When BaTeSe3 (Pnma) is calculated with HSE06, the calculated lowest direct bandgap is 2.02 eV, the calculated E_g^SOC is 1.82 eV and the calculated direct gap E_g,dir with spin-orbit coupling included is 1.95 eV.
We ran HSE06 on substitutional O on the P site (O_P) in Zn2Sn2As3P (C2) and found that its E(+/−) - E_VBM is 0.58 eV and its E_CBM - E(+/−) is 0.39 eV.
When HfNiPd (I4mm) is calculated with r2SCAN, the magnitude of the Ni quadrupole coupling constant is 22.5 MHz, the highest Ni NQR frequency is 11.2 MHz, the EFG V_zz (Pd) is -7.99 ×10²¹ V/m², the palladium electric field gradient (EFG) asymmetry parameter is 0.00, the magnitude of the Pd quadrupole coupling constant is 128 MHz and the highest Pd NQR frequency is 38.3 MHz.
We ran r²SCAN+rVV10 on HgSnCl4 (C2/c) and found that its calculated energy band gap is 2.68 eV.
We ran r2SCAN on CuCr4GeS8 (F-43m) (at 300 kelvin) and found that its percentage ratio of third-order to harmonic forces under classical thermal sampling is 16, its four-phonon percentage of the total scattering rate of heat-carrying phonons is 5 and its coherences' conductivity κ_C as a percentage of total lattice thermal conductivity is 3.
We ran r²SCAN shifted to the HSE06 gap + SOC on Na2BiInO4 (P2/m) and found that its refractive index at 589 nm normal to the ab plane is 2.16, its refractive index along the b axis at 589 nm is 2.30 and its index of refraction for a-polarized light (589 nm) is 2.37.
When SrAg4In6 (P-6m2) is calculated with r2SCAN, the calculated energy band gap is 0.00 eV.
We ran r2SCAN on Zr6Ir2N (P21/c) and found that its ρλ figure of merit along the worst transport axis is 38.2 ×10⁻¹⁶ Ω m².
When NiAl2Cr3S8 (R3m) is calculated with r2SCAN, the distance to the convex hull is 0.0 meV/atom, the cohesive energy per atom is 4.35 eV atom⁻¹ and the density is 3.59 g cm⁻³.
We ran r2SCAN on FeRhPt2 (Cmmm) and found that its EFG V_zz (Fe) is -3.30 ×10²¹ V/m² and its EFG V_zz (Rh) is 1.94 ×10²¹ V/m².
When YbMgH4 (Cmc2_1) is calculated with r²SCAN shifted to the HSE06 gap, the calculated optical absorption onset relative to E_g is 0.31 eV, the direct absorption edge (α = 10 μm⁻¹) is 2.13 eV, the optical absorption coefficient for vertical transitions at a wavelength of 589 nm is 6.8 per μm and the ideal solar cell efficiency for a 0.5 μm thick absorber with direct absorption only is 17.6 %.
When LaCo12 (I4/mmm) is calculated with PBEsol, the cell volume per atom is 12.0 A^3/atom.